{"compound": "SnO", "space_group": "Cmce", "method": "r²SCAN+rVV10", "remark": "has imaginary modes", "lowest phonon frequency ω_min (imaginary shown as negative) [1/cm]": -197, "phonon cutoff frequency [1/cm]": 576, "highest longitudinal-optic mode frequency at the Brillouin zone centre [1/cm]": 576}
{"compound": "PdZrF6", "space_group": "P-31c", "system": "at 300 K", "method": "r²SCAN", "lattice component of thermal conductivity (κ_l) [W/(m K)]": 2.6, "isotope-pure lattice thermal conductivity (LTC) [W/(m K)]": 2.6, "κ_L at 100 nm grain size [W/(m K)]": 2.2, "phonon thermal diffusivity D_ph [mm²/s]": 1.1, "isochoric volumetric heat capacity [MJ/(m³ K)]": 2.44, "anharmonic linewidth/frequency (heat-capacity-weighted, %)": 3.8}